Simulation summary

Compound	Space group	Functional	Remark	Result
BaCa₂H₆	P6̄2m, No. 189	r2SCAN	-	unit-cell volume (Z = 1) 126.5 Å³; volume per atom 14.06 Å³
Y₂Ti₃MnAl₄C₂	Fmmm, No. 69	PBEsol	not the ground state	conventional cell volume (Z = 4) 778.1 Å³
In₃PAs₂	P6₃mc, No. 186	PBEsol	-	cell volume V 326.9 Å³; number of atoms in the cell 12
LiSr₂AuO₄	P4/mmm, No. 123	r2SCAN	-	unit cell volume (8 atoms) 111.7 Å³
CsKZn₂SbP	C2/m, No. 12	PBEsol	-	conventional cell volume 700.3 Å³; number of formula units Z 4
SrSc₂ZrO₆	R32, No. 155	SevenNet-0 (machine-learned potential)	-	volume of the conventional unit cell (hexagonal axes, Z = 3) 389.5 Å³
Ti2SiS5	P1	r2SCAN+rVV10	-	unit cell volume 1630 Å³; number of formula units Z 10
ordered InP₀.₄Sb₀.₆	Immm, No. 71	PBEsol	-	volume of the conventional unit cell 490.4 Å³; number of atoms in the cell 20
HfGeSe₄	I4₁/a, No. 88	PBEsol	-	cell volume 534.0 Å³; number of atoms in the cell 24
RhPd₂	I4/mmm, No. 139	r2SCAN	-	cell volume V 610.3 Å³; number of atoms in the cell 42
Sc₃Ni₂ZnAl₃	P6̄, No. 174	r2SCAN	-	conventional cell volume 146.5 Å³; number of formula units Z 1
CoPtNi	P3m1, No. 156	PBEsol	-	unit cell volume 36.85 Å³; number of atoms in the cell 3